## delafossite cuprous aluminate (No. 166), C substitutional on O
r2SCAN with HSE06 band edges results
zero-phonon transition energy for hole capture by the q = -1 defect: 1.85 eV
relaxation energy for hole capture in charge state -1: 0.56 eV
average phonon energy ⟨ħω⟩ for hole trapping at a defect of charge -1: 67 meV
S (Huang–Rhys, lower bound) for h⁺ capture at q = -1: 8.4
classical activation energy for non-radiative capture of a hole by the defect with charge -1: 0.74 eV
peak photon energy emitted if hole capture by the -1 charge state is radiative: 1.29 eV

## Ba4La3F17 (No. 1), Mg substitutional on La, 1a position with (x, y, z) = (0.34, 0.21, 0.91)
r2SCAN with HSE06 band edges results
ZPL position for electron capture by a center of charge 0: 7.28 eV
Franck–Condon shift for electron capture at charge 0: 2.78 eV
average phonon energy for electron capture in charge state 0: 52 meV
lower limit of the Huang-Rhys parameter for electron capture at q = 0: 52.9
classical electron capture barrier ΔE_b (initial charge 0): 1.82 eV
peak emission energy E_em for electron capture at charge 0 (if radiative): 4.50 eV

## Pb2(BO3)Br (No. 150), B vacancy
r2SCAN with HSE06 band edges results
remark: further charges may be stable
ZPL position for electron capture by a center of charge -2: 2.05 eV
Franck–Condon shift for electron capture at charge -2: 0.99 eV
average phonon energy for electron capture in charge state -2: 29 meV
lower limit of the Huang-Rhys parameter for electron capture at q = -2: 33.6
classical electron capture barrier ΔE_b (initial charge -2): 0.28 eV
peak emission energy E_em for electron capture at charge -2 (if radiative): 1.06 eV

## Sr2TeF2 (I4/mmm), interstitial Te
r2SCAN with HSE06 band edges results
remark: further charges may be stable
ZPL position for electron capture by a center of charge -1: 0.20 eV
Franck–Condon shift for electron capture at charge -1: 0.59 eV
average phonon energy for electron capture in charge state -1: 28 meV
lower limit of the Huang-Rhys parameter for electron capture at q = -1: 20.9
classical electron capture barrier ΔE_b (initial charge -1): 0.06 eV

## luzonite-type In0.75Ga0.25As (No. 215), Ga vacancy
r2SCAN+rVV10 with HSE06 band edges results
remark: further charges may be stable
zero-phonon transition energy for hole capture by the q = -3 defect: 0.32 eV
relaxation energy for hole capture in charge state -3: 0.09 eV
peak photon energy emitted if hole capture by the -3 charge state is radiative: 0.23 eV
emission FWHM at 300 K for hole capture in charge state -3: 0.16 eV

## α-zinc diphosphide, H at an interstitial site
r2SCAN with HSE06 band edges results
zero-phonon transition energy for hole capture by the q = -1 defect: 1.08 eV
relaxation energy for hole capture in charge state -1: 0.17 eV
average phonon energy ⟨ħω⟩ for hole trapping at a defect of charge -1: 65 meV
S (Huang–Rhys, lower bound) for h⁺ capture at q = -1: 2.7
classical activation energy for non-radiative capture of a hole by the defect with charge -1: 1.18 eV
peak photon energy emitted if hole capture by the -1 charge state is radiative: 0.91 eV

## HfV2O7 (Pa-3), Mo on V's site
r2SCAN with HSE06 band edges results
remark: further charges may be stable
zero-phonon transition energy for hole capture by the q = 0 defect: 3.41 eV
relaxation energy for hole capture in charge state 0: 0.88 eV
average phonon energy ⟨ħω⟩ for hole trapping at a defect of charge 0: 102 meV
S (Huang–Rhys, lower bound) for h⁺ capture at q = 0: 8.7
classical activation energy for non-radiative capture of a hole by the defect with charge 0: 1.81 eV
peak photon energy emitted if hole capture by the 0 charge state is radiative: 2.53 eV

## Ca2GeSiN4 (I-4), Al on Ge's site
r2SCAN with HSE06 band edges results
ZPL position for electron capture by a center of charge 0: 4.12 eV
Franck–Condon shift for electron capture at charge 0: 0.75 eV
average phonon energy for electron capture in charge state 0: 67 meV
lower limit of the Huang-Rhys parameter for electron capture at q = 0: 11.2
classical electron capture barrier ΔE_b (initial charge 0): 3.80 eV
peak emission energy E_em for electron capture at charge 0 (if radiative): 3.37 eV

## chalcopyrite copper gallium diselenide (No. 122), Cu-on-Ga antisite
HSE06 results
remark: further charges may be stable
zero-phonon transition energy for hole capture by the q = -2 defect: 0.80 eV
relaxation energy for hole capture in charge state -2: 0.08 eV
peak photon energy emitted if hole capture by the -2 charge state is radiative: 0.73 eV
emission FWHM at 300 K for hole capture in charge state -2: 0.15 eV

## KNaLaNbO5 (P4/nmm), O vacancy, site 8j at 0.02 0.02 0.68
r2SCAN with HSE06 band edges results
remark: further charges may be stable
zero-phonon transition energy for hole capture by the q = +1 defect: 3.46 eV
relaxation energy for hole capture in charge state +1: 1.52 eV
average phonon energy ⟨ħω⟩ for hole trapping at a defect of charge +1: 47 meV
S (Huang–Rhys, lower bound) for h⁺ capture at q = +1: 32.5
classical activation energy for non-radiative capture of a hole by the defect with charge +1: 0.61 eV
peak photon energy emitted if hole capture by the +1 charge state is radiative: 1.93 eV

## Ti3O3N2 (No. 8), Ti interstitial
r2SCAN with HSE06 band edges results
zero-phonon transition energy for hole capture by the q = +3 defect: 2.00 eV
relaxation energy for hole capture in charge state +3: 0.50 eV
average phonon energy ⟨ħω⟩ for hole trapping at a defect of charge +3: 73 meV
S (Huang–Rhys, lower bound) for h⁺ capture at q = +3: 6.9
classical activation energy for non-radiative capture of a hole by the defect with charge +3: 1.11 eV
peak photon energy emitted if hole capture by the +3 charge state is radiative: 1.50 eV

## NaY(PO4)F (No. 12), Na vacancy
r2SCAN with HSE06 band edges results
remark: further charges may be stable
ZPL position for electron capture by a center of charge 0: 5.90 eV
Franck–Condon shift for electron capture at charge 0: 1.46 eV
average phonon energy for electron capture in charge state 0: 78 meV
lower limit of the Huang-Rhys parameter for electron capture at q = 0: 18.7
classical electron capture barrier ΔE_b (initial charge 0): 3.39 eV
peak emission energy E_em for electron capture at charge 0 (if radiative): 4.45 eV

## anatase TiO2 (I41/amd), interstitial Mg
DD-RSH-CAM results
remark: further charges may be stable
zero-phonon transition energy for hole capture by the q = +1 defect: 3.97 eV
relaxation energy for hole capture in charge state +1: 0.94 eV
average phonon energy ⟨ħω⟩ for hole trapping at a defect of charge +1: 94 meV
classical activation energy for non-radiative capture of a hole by the defect with charge +1: 2.45 eV
peak photon energy emitted if hole capture by the +1 charge state is radiative: 3.03 eV

## zinc-blende beryllium sulfide, S vacancy
r2SCAN with HSE06 band edges results
zero-phonon transition energy for hole capture by the q = +1 defect: 2.11 eV
average phonon energy ⟨ħω⟩ for hole trapping at a defect of charge +1: 53 meV

## CuNbO3 (C2/m), interstitial H
r2SCAN with HSE06 band edges results
zero-phonon transition energy for hole capture by the q = 0 defect: 1.74 eV
relaxation energy for hole capture in charge state 0: 0.32 eV
average phonon energy ⟨ħω⟩ for hole trapping at a defect of charge 0: 82 meV
S (Huang–Rhys, lower bound) for h⁺ capture at q = 0: 3.9
classical activation energy for non-radiative capture of a hole by the defect with charge 0: 1.58 eV
peak photon energy emitted if hole capture by the 0 charge state is radiative: 1.42 eV

## NaSi (sodium silicide) (No. 15), Ga substitutional on Si, Wyck. 8f, x/a = 0.06, y/b = 0.2, z/c = 0.69
r2SCAN with HSE06 band edges results
ZPL position for electron capture by a center of charge 0: 0.99 eV
Franck–Condon shift for electron capture at charge 0: 0.39 eV
average phonon energy for electron capture in charge state 0: 23 meV
lower limit of the Huang-Rhys parameter for electron capture at q = 0: 17.0
classical electron capture barrier ΔE_b (initial charge 0): 0.23 eV
peak emission energy E_em for electron capture at charge 0 (if radiative): 0.60 eV

## CdZn2S3 (No. 9), S-on-Cd antisite
r2SCAN with HSE06 band edges results
zero-phonon transition energy for hole capture by the q = -1 defect: 1.84 eV
relaxation energy for hole capture in charge state -1: 0.89 eV
average phonon energy ⟨ħω⟩ for hole trapping at a defect of charge -1: 16 meV
S (Huang–Rhys, lower bound) for h⁺ capture at q = -1: 57.0
classical activation energy for non-radiative capture of a hole by the defect with charge -1: 0.26 eV
peak photon energy emitted if hole capture by the -1 charge state is radiative: 0.96 eV

## YCuW2O8 (P-1), interstitial H
r2SCAN with HSE06 band edges results
zero-phonon transition energy for hole capture by the q = 0 defect: 1.54 eV
relaxation energy for hole capture in charge state 0: 0.67 eV
average phonon energy ⟨ħω⟩ for hole trapping at a defect of charge 0: 67 meV
S (Huang–Rhys, lower bound) for h⁺ capture at q = 0: 10.0
classical activation energy for non-radiative capture of a hole by the defect with charge 0: 0.28 eV
peak photon energy emitted if hole capture by the 0 charge state is radiative: 0.87 eV

## stannite Cu2ZnSiTe4 (No. 121), Te vacancy
HSE06 results
zero-phonon transition energy for hole capture by the q = -1 defect: 0.92 eV
relaxation energy for hole capture in charge state -1: 0.58 eV

## RuSbS (No. 14), F substitutional on S
r2SCAN with HSE06 band edges results
zero-phonon transition energy for hole capture by the q = -1 defect: 0.89 eV
relaxation energy for hole capture in charge state -1: 0.22 eV
average phonon energy ⟨ħω⟩ for hole trapping at a defect of charge -1: 26 meV
S (Huang–Rhys, lower bound) for h⁺ capture at q = -1: 8.5
classical activation energy for non-radiative capture of a hole by the defect with charge -1: 0.49 eV
peak photon energy emitted if hole capture by the -1 charge state is radiative: 0.66 eV

## C2H10N2O6P2Zn2 (No. 14), Cl substitutional on O, crystallographic site 4e, x/a = 0.43, y/b = 0.73, z/c = 0.2
r2SCAN+rVV10 with HSE06 band edges results
zero-phonon transition energy for hole capture by the q = 0 defect: 3.70 eV
relaxation energy for hole capture in charge state 0: 2.49 eV
average phonon energy ⟨ħω⟩ for hole trapping at a defect of charge 0: 56 meV
S (Huang–Rhys, lower bound) for h⁺ capture at q = 0: 44.8
classical activation energy for non-radiative capture of a hole by the defect with charge 0: 0.15 eV
peak photon energy emitted if hole capture by the 0 charge state is radiative: 1.21 eV

## triclinic tungsten(VI) oxide, Cu at an interstitial site
r2SCAN with HSE06 band edges results
remark: further charges may be stable
zero-phonon transition energy for hole capture by the q = +1 defect: 2.07 eV
relaxation energy for hole capture in charge state +1: 0.89 eV
average phonon energy ⟨ħω⟩ for hole trapping at a defect of charge +1: 44 meV
S (Huang–Rhys, lower bound) for h⁺ capture at q = +1: 20.4
classical activation energy for non-radiative capture of a hole by the defect with charge +1: 0.39 eV
peak photon energy emitted if hole capture by the +1 charge state is radiative: 1.18 eV

## ordered BeTe0.6Se0.4 (No. 119), Te vacancy, Wyck. 4f, x/a = 0, y/b = 0.5, z/c = 0.64
r2SCAN with HSE06 band edges results
ZPL position for electron capture by a center of charge +1: 1.38 eV
Franck–Condon shift for electron capture at charge +1: 0.58 eV
average phonon energy for electron capture in charge state +1: 27 meV
lower limit of the Huang-Rhys parameter for electron capture at q = +1: 21.0
classical electron capture barrier ΔE_b (initial charge +1): 0.28 eV
peak emission energy E_em for electron capture at charge +1 (if radiative): 0.80 eV

## Nb3SBr7 (No. 156), S vacancy
r2SCAN+rVV10 with HSE06 band edges results
ZPL position for electron capture by a center of charge +1: 1.12 eV
Franck–Condon shift for electron capture at charge +1: 0.23 eV
average phonon energy for electron capture in charge state +1: 27 meV
lower limit of the Huang-Rhys parameter for electron capture at q = +1: 8.4
classical electron capture barrier ΔE_b (initial charge +1): 0.86 eV
peak emission energy E_em for electron capture at charge +1 (if radiative): 0.89 eV